First-principles data

LiAlTiO4 (lithium aluminum titanium oxide) in #19 was studied in r²SCANh, of the electrons alone, at long wavelengths, where its birefringence magnitude equals 0.029 and its refractive index equals 1.907.
Within r²SCAN, of the electrons alone, at long wavelengths, SrLu2O4 (strontium lutetium oxide) in #62 is found to have a birefringence magnitude of 0.054 and a refractive index of 1.984.
Within HSE06, on the structure from r²SCAN+U, of the electrons alone, at long wavelengths, Ba2VO4 in P21/c is found to have a birefringence magnitude of 0.052 and a refractive index of 1.922.